Simulation summary

When Ta2NbB2(310) (P4/mbm, No. 127) is calculated with r²SCAN, the γ_surf is 3.55 J/m^2.

When FeB4 on β-Ga2O3(001) is calculated with r²SCAN, the interfacial energy σ is 2.01 J/m^2.

When A15 iron is calculated with GGA-PBEsol, the λep (minority spin) is 0.20 and the electron–phonon transport coupling constant λtr for minority-spin carriers is 0.19.

When Rb3Ca2VMo2O12 (C2/c, No. 15) is calculated with HSE, the maximum directional lattice thermal conductivity κ_lat at T = 300 K (BTE with HSE06 force constants) is 1.07 W/mK.

We ran HSE on C11H9N5OS (P-1) and found that its calculated band gap is 4.29 eV.

We ran derived from Berry phases for the Born charges (r²SCAN+U) on Ba2VWO6 (Fm-3m, No. 225) and found that its largest principal Born effective charge of W is 8.51 e.

When a neutral Pt vacancy (5-fold site) in CaPt2ZnSi (P4/nmm) (30-atom cell) is calculated with GAM, the DOS within ~0.4 eV of EF is 0.490 states/eV per atom.

When interstitial O in Er2Ge2O7 (P41212) (in the growth that favours it most) is calculated with r²SCAN with HSE06 band edges (remark: further charges may be stable), the ΔHf (EF = E_VBM + Eg/2) is 2.22 eV.

When GaBF4 (I-42m, No. 121) is calculated with r²SCAN, the volume per atom is 15.3 Å3/atom.

When glassy B26Fe68Ta6 is calculated with r²SCAN (remark: a learned potential made the glass), the harmonic phonon specific heat at 100 K is 0.198 J/g·K, the harmonic phonon specific heat at 150 K is 0.288 J/g·K, the harmonic phonon specific heat at 200 K is 0.344 J/g·K, the harmonic phonon specific heat at 250 K is 0.381 J/g·K, the harmonic phonon specific heat at 300 K is 0.406 J/g·K and the harmonic phonon specific heat at 400 K is 0.435 J/g·K.

When Cu8Zn3 (C2/m, No. 12) is calculated with r²SCAN, the shear modulus G is 49.6 GPa, the tensile modulus is 134 GPa, the transverse contraction ratio is 0.35, the theoretical density is 8.89 g/cm3, the bulk modulus is 147 GPa and the elastic anisotropy index Aᵁ is 2.5.

When Ag2ZrCl6 (R-3, No. 148) is calculated with r²SCAN+rVV10 shifted to the HSE06 gap, the direct-transition absorption onset at α = 1 × 10⁴ cm⁻¹ is 4.08 eV, the calculated offset of the absorption onset above the band gap is 0.14 eV, the direct-transition absorption onset at α = 10 × 10⁴ cm⁻¹ is 4.13 eV, the optical absorption coefficient for vertical transitions at a wavelength of 589 nm is 0.00 per μm and the theoretical maximum power conversion efficiency of a 0.5 μm thick solar cell from direct absorption is 0.0 %.

We ran r²SCAN+U+rVV10 on K2MoBr4Cl2 (C2/m, No. 12) and found that its electron effective mass is 4.80 m_0.

We ran r²SCAN with HSE06 band edges on carbon incorporated on the nitrogen sublattice (CN) in ordered In0.25Ga0.75N (P3m1, No. 156) (site 1b at 1/3 2/3 0.44) (remark: further charges may be stable) and found that its E(0/-) - E_VBM is 0.46 eV and its E_CBM - E(0/-) is 1.40 eV.

When Sc6AuSb2 (P-62m, No. 189) is calculated with r²SCAN, the net magnetization is 0.60 μB/atom.

We ran r²SCAN+U on cesium manganate (Cs2MnO4) (Pnma, No. 62) and found that its rms displacement u_rms of Cs along [100] at T = 298 K is 0.146 angstrom, its rms displacement u_rms of Cs along [010] at T = 298 K is 0.148 angstrom, its rms thermal displacement of Cs atoms parallel to c at 298 K is 0.147 angstrom, its rms displacement u_rms of Mn along [100] at T = 298 K is 0.120 angstrom, its rms displacement u_rms of Mn along [010] at T = 298 K is 0.122 angstrom and its rms thermal displacement of Mn atoms parallel to c at 298 K is 0.120 angstrom.